{"compound": "orthorhombic Ti4Zn3Ga", "space_group": "Pmmm, orthorhombic", "system": "(100) facet, Zn3Ga termination above 4 Ti", "method": "r2SCAN meta-GGA", "electron work function [eV]": 3.83}
{"compound": "trigonal Ta4CN", "space_group": "P-3m1, trigonal", "system": "(01-12) facet", "method": "r2SCAN meta-GGA", "electron work function [eV]": 4.06}
{"compound": "TiP-type zirconium monophosphide", "system": "(10-11) facet, P termination above Zr and P", "method": "r2SCAN meta-GGA", "electron work function [eV]": 4.06}
{"compound": "triclinic Ni7PtSi8", "space_group": "P-1, triclinic", "system": "(001) facet, Ni4Si4 termination above Ni3PtSi4", "method": "r2SCAN meta-GGA", "electron work function [eV]": 4.84}
{"compound": "trigonal Ba4Ir2O9", "space_group": "P-3m1, trigonal", "system": "(01-12) facet, a half-occupied layer of O termination above Ir, 2 O and BaO", "method": "r2SCAN meta-GGA", "electron work function [eV]": 3.38}
{"compound": "orthorhombic CaYAu2Ga4", "space_group": "Amm2, orthorhombic", "system": "(100) facet, Ga termination above Ga and YAu", "method": "r2SCAN meta-GGA", "electron work function [eV]": 4.31}
{"compound": "hexagonal LaPdSb", "space_group": "P6_3/mmc, hexagonal", "system": "(0001) facet, a half-occupied layer of La termination above PdSb", "method": "r2SCAN+rVV10", "electron work function [eV]": 1.95}
{"compound": "orthorhombic Nb5Ge4", "space_group": "Pnma, orthorhombic", "system": "(010) facet", "method": "r2SCAN meta-GGA", "electron work function [eV]": 4.72}
{"compound": "tetragonal SrPdGe2Si", "space_group": "I4mm, tetragonal", "system": "(101) facet, Ge termination above Pd", "method": "r2SCAN meta-GGA", "electron work function [eV]": 4.71}
{"compound": "orthorhombic WCrB", "space_group": "Immm, orthorhombic", "system": "(100) facet, 4.6 Å thick film", "method": "HISS", "electron work function [eV]": 4.28}
{"compound": "Cu6MgO8", "space_group": "Fm-3m", "system": "(110) surface, ending in half a plane of O over half a plane of Cu, half a plane of O and Cu2MgO4", "method": "r2SCAN meta-GGA", "electron work function [eV]": 5.62}
{"compound": "hexagonal Hf5Al3N", "space_group": "P6_3/mcm, hexagonal", "system": "(10-11) facet, Hf termination above N", "method": "r2SCAN meta-GGA", "electron work function [eV]": 3.40}
{"compound": "hexagonal LaMgPd", "space_group": "P-62m, hexagonal", "system": "(11-20) facet, a half-occupied layer of Mg termination above 2 La", "method": "r2SCAN meta-GGA", "electron work function [eV]": 2.63}
{"compound": "hexagonal ZrAuIn", "space_group": "P6_3mc, hexagonal", "system": "(11-20) facet, 11.4 Å thick film", "method": "HISS", "electron work function [eV]": 4.42}
{"compound": "tetragonal ScHfZn2", "space_group": "P4/mmm, tetragonal", "system": "(110) facet, 9.2 Å thick film", "method": "r2SCAN meta-GGA", "electron work function [eV]": 3.95}
{"compound": "MgPt8", "space_group": "I4/mmm", "system": "(301) surface", "method": "r2SCAN meta-GGA", "electron work function [eV]": 5.35}
{"compound": "tetragonal La2Sc2Sn2O", "space_group": "I4/mmm, tetragonal", "system": "(001) facet, La termination above Sn", "method": "r2SCAN meta-GGA", "electron work function [eV]": 2.15}
{"compound": "orthorhombic CeOs2B2", "space_group": "Fddd, orthorhombic", "system": "(010) facet, B termination above CeOs2", "method": "r2SCAN meta-GGA", "electron work function [eV]": 3.97}
{"compound": "Co3PtNi2", "system": "(001) film, thickness of about 10 Å, with substitution of the outermost Co by Ru", "method": "r2SCAN meta-GGA", "electron work function [eV]": 4.91}
{"compound": "orthorhombic AgMgO2", "space_group": "Cmmm, orthorhombic", "system": "(110) facet, O termination above AgMg", "method": "r2SCAN meta-GGA", "electron work function [eV]": 4.98}
{"compound": "La6GaSb2", "system": "(10-10) film, ≈15-Å-thick layer with the outermost La substituted by Ce, indices in the ordered crystal's lattice basis", "method": "DFT (PBEsol)", "electron work function [eV]": 2.84}
{"compound": "Sr2PtSn6", "space_group": "P-3m1", "system": "(0001) surface, 6.0 Å film", "method": "r2SCAN meta-GGA", "electron work function [eV]": 3.48}
{"compound": "C11b FeAl2", "system": "(110) facet, FeAl2 termination above FeAl2", "method": "r2SCAN meta-GGA", "electron work function [eV]": 4.58}
{"compound": "IrSbAs", "system": "(001) film, approximately 9 Å thick, indexed in the unit cell of the ordered structure", "method": "vdW-DF-cx", "electron work function [eV]": 4.65}
{"compound": "NiV2Se6", "space_group": "C2/m", "system": "(20-1) surface, no spin", "method": "r2SCAN meta-GGA", "electron work function [eV]": 5.30}
{"compound": "trigonal Ba7Al13", "space_group": "P-3m1, trigonal", "system": "(10-11) facet, Ba termination above Al", "method": "r2SCAN meta-GGA", "electron work function [eV]": 2.19}
{"compound": "hexagonal TaSn2", "space_group": "P6_422, hexagonal", "system": "(0001) facet, 7.4 Å thick film", "method": "r2SCAN+SOC", "electron work function [eV]": 4.25}
{"compound": "monoclinic CoPTe", "space_group": "P2_1/c, monoclinic", "system": "(010) facet, 14.4 Å thick film", "method": "WC", "electron work function [eV]": 4.80}
{"compound": "orthorhombic MnCo5Al6", "space_group": "Cmmm, orthorhombic", "system": "(001) facet, a half-occupied layer of MnCo2 termination above 3 Al", "method": "r2SCAN meta-GGA", "electron work function [eV]": 4.07}
{"compound": "cubic manganese", "space_group": "Im-3m, cubic", "system": "(310) facet", "method": "r2SCAN meta-GGA", "electron work function [eV]": 3.73, "lab value": "Mn (I-43m): work function 3.83 eV (average of many determinations)"}
{"compound": "rhombohedral NiTi3S6", "space_group": "R-3, rhombohedral", "system": "(0001) facet, a half-occupied layer of Ni termination above 3 S", "method": "r2SCAN meta-GGA", "electron work function [eV]": 5.00}
{"compound": "rhombohedral BaPd2Au", "space_group": "R-3m, rhombohedral", "system": "(11-20) facet, 11.6 Å thick film", "method": "r2SCAN meta-GGA", "electron work function [eV]": 3.55}